Sr3CuMoO6 (C2/c) was studied in PET-OMat-S (machine-learned potential), where its unit cell volume (Z = 4) equals 661.9 Å³.
CaZrF6 (P42/m) was studied in r2SCAN, where its unit cell volume equals 204.2 Å³ and its number of formula units Z equals 2.
Within PBEsol, HfPd6Ag (Amm2) (remark: doubtful: it relaxed to a cell whose proportions differ from the given one's by over 8%) is found to have a cell volume (48 atoms) of 732.3 Å³.
Sc3GaN (Pm-3m) was studied in PBEsol, where its volume of the conventional unit cell (5 atoms) equals 81.50 Å³ and its volume per atom equals 16.30 Å³.
Within r2SCAN, BaLu2Se3 (P-3m1) is found to have a unit-cell volume of 155.0 Å³, a number of atoms in the cell of 6 and a volume per atom of 25.84 Å³.
CrMn2Si (Fm-3m) was studied in PET-OMat-S (machine-learned potential), where its unit cell volume equals 176.9 Å³ and its number of formula units Z equals 4.
ZrVMoGa4 (I-4m2) was studied in HSE06, where its volume of the conventional unit cell (Z = 2) equals 218.8 Å³.
Within r2SCAN, BeZn3Se4 (Pm) is found to have a unit cell volume (8 atoms) of 170.4 Å³ and a volume per atom of 21.29 Å³.
BaCaTiNbO6 (P4mm) was studied in PBE, where its cell volume (10 atoms) equals 130.2 Å³.
Within r2SCAN+rVV10, MgZn3Se4 (I-42m) is found to have a conventional cell volume of 373.0 Å³, a number of formula units Z of 2 and a volume per atom of 23.31 Å³.
Cu5Si3 (I4/mmm) was studied in r2SCAN, where its unit-cell volume (Z = 2) equals 193.6 Å³.
Within RPBE, full-Heusler Ni2NbSn is found to have a volume of the unit cell of 243.7 Å³ and a number of atoms in the cell of 16.